DFT results

When CrAsTe in #198 is calculated with HISS, the magnetic moment is 3.0 μB/formula unit.

We ran r2SCAN+U on CuMnWO6 in #102 and found that its magnetic moment is 0.00 μB/formula unit.

When Rb3Pu(PO4)2 in #12 is calculated with r2SCAN+U, the magnetic moment is 5.00 μB/formula unit.

When Ca3LaAs3 in R3c is calculated with r2SCAN+rVV10, the magnetic moment is 0.00 μB/formula unit.

We ran r2SCAN+U on Tl2ZnMnF6 in #225 and found that its magnetic moment is 0.00 μB/formula unit.

We ran WC on CoCdZn4O6 in #146 (remark: another spin order may be lower) and found that its magnetic moment is 3.10 μB/formula unit.

We ran HSE06 on SrSnO3 in #148 and found that its magnetic moment is 0.00 μB/formula unit.

We ran r2SCAN on InRuO4 in Pnc2 and found that its magnetic moment is 0.00 μB/formula unit.

When Mg2LuCo9 in #194 is calculated with PBE (remark: another spin order may be lower), the magnetic moment is 12.76 μB/formula unit.

We ran PBE on Cr3InN4 in Pm-3m (remark: not the ground state) and found that its magnetic moment is 8.77 μB/formula unit.

When ScMn6Ge6 in #191 is calculated with r2SCAN, the magnetic moment is 0.00 μB/formula unit.

When Pt8Cu4Pb in #139 is calculated with r2SCAN, the magnetic moment is 0.00 μB/formula unit.

When CuNiAsS2 in #36 is calculated with r2SCAN, the magnetic moment is 0.00 μB/formula unit.

We ran r2SCAN on Cs3PdO2 in P42/mnm (remark: the magnetic order is undecided) and found that its magnetic moment is 1.00 μB/formula unit.

When La11Fe4Ge6 in C2/m is calculated with r2SCAN, the magnetic moment is 2.18 μB/formula unit.

When InPS4 in #82 is calculated with r2SCAN+rVV10, the magnetic moment is 0.00 μB/formula unit.

When Ra2LaOsO6 in #186 is calculated with r2SCAN, the magnetic moment is 0.00 μB/formula unit.

We ran r2SCAN+rVV10 on Sc4CS2 in #166 and found that its magnetic moment is 1.37 μB/formula unit.

We ran BLYP on MnAl4 in #87 (remark: other calculations of this phase find no net moment) and found that its magnetic moment is 1.35 μB/formula unit.

We ran r2SCAN on RhCu in #187 (remark: doubtful; another spin order may be lower) and found that its magnetic moment is 0.63 μB/formula unit.

When MoHf2S6 in #148 is calculated with LDA (VWN) (remark: another spin order may be lower), the magnetic moment is 1.63 μB/formula unit.

When Cs2LiGaAs2 in P-4m2 is calculated with HSE06+D3, the magnetic moment is 0.00 μB/formula unit.

When NiTeF2 in #13 is calculated with r2SCAN+rVV10, the magnetic moment is 2.0 μB/formula unit.

We ran optB86b-vdW on Cd5Te4I2 in Cm and found that its magnetic moment is 0.00 μB/formula unit.

We ran r2SCAN+U on V2Cl5F in #43 and found that its magnetic moment is 0.00 μB/formula unit.

When AgCdZnGaS4 in #82 is calculated with r2SCAN+rVV10, the magnetic moment is 0.00 μB/formula unit.

When InCrS3 in #161 is calculated with r2SCAN (remark: the magnetic order is undecided), the magnetic moment is 3.0 μB/formula unit.

We ran MS0 on UMn2Ge2 in #139 (remark: other calculations of this phase find no net moment) and found that its magnetic moment is 6.10 μB/formula unit.

When RbInO2 in #122 is calculated with PBE, the magnetic moment is 0.00 μB/formula unit.

We ran r2SCAN on LaRhO3 in #62 and found that its magnetic moment is 0.00 μB/formula unit.

When Cs3C8 in #187 is calculated with r2SCAN+rVV10, the magnetic moment is 0.00 μB/formula unit.

We ran r2SCAN on ReIrAl4 in #65 and found that its magnetic moment is 0.00 μB/formula unit.